Simulation summary

Task: estimate the r2SCAN meta-GGA result for tetragonal MgRh2Sb in I4/mmm.
Answer: optical dielectric constant (real part, 633 nm) 3.1 and ε2 at 633 nm 15

Q: What does r2SCAN meta-GGA give for cubic YZr3N4 in Pm-3m?
A: The optical dielectric constant (real part, 633 nm) is -8.9 and the ε2 at 633 nm is 1.0.

Task: estimate the r2SCAN meta-GGA result for tetragonal Ti2Ni2SnSb in I-42d.
Answer: optical dielectric constant (real part, 633 nm) 20 and ε2 at 633 nm 21

Q: What does r2SCAN meta-GGA give for monoclinic Sr2Ir2In3Sn in Cm?
A: The optical dielectric constant (real part, 633 nm) is -3.2 and the ε2 at 633 nm is 12.

Task: estimate the r2SCAN meta-GGA result for tetragonal Zr2MoIr in P4/mmm.
Answer: optical dielectric constant (real part, 633 nm) 3.8 and ε2 at 633 nm 23

Task: estimate the r2SCAN meta-GGA result for hexagonal La3PdCu2In3 in P-62m.
Answer: optical dielectric constant (real part, 633 nm) 2.8 and ε2 at 633 nm 22

Q: What does r2SCAN meta-GGA give for monoclinic Pd2AgAl8 in C2/m?
A: The optical dielectric constant (real part, 633 nm) is -2.8 and the ε2 at 633 nm is 34.

Task: estimate the r2SCAN meta-GGA result for rhombohedral La2PdAl in R3m.
Answer: optical dielectric constant (real part, 633 nm) -5.8 and ε2 at 633 nm 24

Q: What does r2SCAN meta-GGA give for orthorhombic Cu2GaS3 in Imm2?
A: The optical dielectric constant (real part, 633 nm) is 2.9 and the ε2 at 633 nm is 0.59.

Task: estimate the r2SCAN+rVV10 result for Ba5SnCl5 in C2/m.
Answer: optical dielectric constant (real part, 633 nm) 2.5 and ε2 at 633 nm 3.8

Q: What does r2SCAN meta-GGA give for Ba2Au2Sn in C2/c?
A: The optical dielectric constant (real part, 633 nm) is -3.3 and the ε2 at 633 nm is 14.

Task: estimate the r2SCAN meta-GGA result for rhombohedral Pt5Sn in R32.
Answer: optical dielectric constant (real part, 633 nm) -9.6 and ε2 at 633 nm 21

Task: estimate the r2SCAN meta-GGA result for cubic YMgAuGa in F-43m.
Answer: optical dielectric constant (real part, 633 nm) -1.0 and ε2 at 633 nm 23

Q: What does r2SCAN meta-GGA give for orthorhombic Ta3V3Ir2 in Pmm2?
A: The optical dielectric constant (real part, 633 nm) is -2.6 and the ε2 at 633 nm is 42.

Task: estimate the r2SCAN meta-GGA result for tetragonal ScIr2Al in P4/mmm.
Answer: optical dielectric constant (real part, 633 nm) 1.8 and ε2 at 633 nm 17

Task: estimate the r2SCAN meta-GGA result for monoclinic Sr2AgGe in P2_1/m.
Answer: optical dielectric constant (real part, 633 nm) -2.5 and ε2 at 633 nm 15

Q: What does r2SCAN meta-GGA give for ScHfRuCu in P4mm?
A: The optical dielectric constant (real part, 633 nm) is 1.6 and the ε2 at 633 nm is 17.

Q: What does r2SCAN meta-GGA give for orthorhombic SrMg2Rh in Cmcm?
A: The optical dielectric constant (real part, 633 nm) is -8.7 and the ε2 at 633 nm is 15.

Task: estimate the r2SCAN meta-GGA result for monoclinic Ca2InGa2 in C2/m.
Answer: optical dielectric constant (real part, 633 nm) -0.35 and ε2 at 633 nm 22

Task: estimate the r2SCAN meta-GGA result for Ta4Rh5Ga in Pmmm.
Answer: optical dielectric constant (real part, 633 nm) 1.3 and ε2 at 633 nm 25

Task: estimate the r2SCAN meta-GGA result for tetragonal UFe2Ge2 in I4/mmm.
Answer: optical dielectric constant (real part, 633 nm) 1.5 and ε2 at 633 nm 16

Q: What does r2SCAN meta-GGA give for monoclinic BaPt2GeBi in P2_1/m?
A: The optical dielectric constant (real part, 633 nm) is 0.86 and the ε2 at 633 nm is 16.

Q: What does r2SCAN meta-GGA give for orthorhombic YPtZn2 in Cmcm?
A: The optical dielectric constant (real part, 633 nm) is -7.6 and the ε2 at 633 nm is 14.

Q: What does r2SCAN meta-GGA give for orthorhombic TaNb2Ir in Ama2?
A: The optical dielectric constant (real part, 633 nm) is -1.5 and the ε2 at 633 nm is 39.

Q: What does r2SCAN meta-GGA give for orthorhombic La3Pd4P4 in Immm?
A: The optical dielectric constant (real part, 633 nm) is 4.2 and the ε2 at 633 nm is 14.

Task: estimate the r2SCAN meta-GGA result for hexagonal HoPt2In in P6_3/mmc.
Answer: optical dielectric constant (real part, 633 nm) -3.8 and ε2 at 633 nm 14

Q: What does r2SCAN meta-GGA give for orthorhombic ZrIrGa4 in Cmcm?
A: The optical dielectric constant (real part, 633 nm) is 3.8 and the ε2 at 633 nm is 27.

Task: estimate the r2SCAN meta-GGA result for tetragonal BaHg2Tl2 in P4_2/mnm.
Answer: optical dielectric constant (real part, 633 nm) -7.9 and ε2 at 633 nm 25

Task: estimate the r2SCAN+rVV10 result for rhombohedral SrZrSb2 in R-3m.
Answer: optical dielectric constant (real part, 633 nm) 2.4 and ε2 at 633 nm 7.1

Task: estimate the r2SCAN meta-GGA result for orthorhombic Y5Ni6 in Cmmm.
Answer: optical dielectric constant (real part, 633 nm) -5.9 and ε2 at 633 nm 24

Q: What does r2SCAN+rVV10 give for rhombohedral Y8Ge3PSe3 in R-3m?
A: The optical dielectric constant (real part, 633 nm) is 5.6 and the ε2 at 633 nm is 11.

Task: estimate the r2SCAN meta-GGA result for hexagonal Zr4InGaC2 in P-6m2.
Answer: optical dielectric constant (real part, 633 nm) 3.5 and ε2 at 633 nm 17